DFT results

Formula  Space group  Case  Functional  Result
triclinic Bi3O2(AsO4)2  P-1  -  hybrid DFT (HSE06)  largest sphere-integrated O moment magnitude 0.33 μ_B
CuAuGe  P4/nmm  -  DFT (r2SCAN)  electronic density of states N(EF) with SO coupling 0.34 per eV per atom
Sc6Ni2Si  Immm  -  DFT (r2SCAN)  real part of the dielectric function at 633 nm -0.69; ε2 at 633 nm 17
Pd3S4  Fd-3m  (331) surface  the study of adsorption in BEEF-vdW (on RPBE's structures)  BEEF-vdW error estimate for E_ads(H) 0.15 eV; σ(E_ads) of CO from the BEEF-vdW ensemble 0.16 eV; BEEF-vdW ensemble uncertainty in the adsorption energy difference between H and CO 0.11 eV
ZrSi3CGe3  Amm2  -  DFT (PBEsol)  calculated density 5.208 g cm⁻³; mean nearest-neighbor separation 2.277 angstrom; a 2.983 angstrom; lattice parameter b 7.842 angstrom; unit-cell parameter c 11.05 angstrom; mean Zr-site bond distance (CN = 4) 2.806 angstrom
P3221 SiO2(10-10) on Imma MgB7(011)  -  -  r²SCAN+rVV10  minimum interfacial distance 1.45 angstrom
cubic Fr2NaCeI6  Fm-3m  -  r²SCAN+U  average Bader volume of Fr 51.3 Å³; average Bader volume of Na 9.8 Å³; average Bader volume of Ce 21.9 Å³; average Bader volume of I 57.7 Å³
SrMgPt  P4/nmm  -  DFT (r2SCAN)  plasma frequency 3.89 eV; rms electron group velocity at EF 6.79 ×10⁵ m/s; ρ0 × λ 23.1 ×10⁻¹⁶ Ω m²; minimum plasma frequency 2.84 eV; largest principal plasma frequency 4.32 eV; figure of merit ρλ along the optimal transport axis 19.3 ×10⁻¹⁶ Ω m²
Ba7Sc3N2  I4/mmm  on the lattice of Ba7Bi3N2  DFT (PBEsol)  DOS within ~0.4 eV of EF 1.751 states/eV per atom
Li4MnTiO6  C2  -  r²SCAN+U  atomic volume 8.5 A^3/atom
monoclinic lead hydroxychloride (Pb(OH)Cl)  C2/m  valence-band holes  HSE06+SOC  (PF/τ)_max (300 K) 10 ×10¹⁰ W/(m K² s); (PF/τ)_max (600 K) 20 ×10¹⁰ W/(m K² s); (PF/τ)_max (900 K) 28 ×10¹⁰ W/(m K² s)
tetragonal Y3Ni2Cu  P4/mmm  -  DFT (r2SCAN)  Y-4d N(EF) per eV per Y atom 0.66; Ni-3d N(EF) per eV per Ni atom 0.44; Cu-3d N(EF) per eV per Cu atom 0.11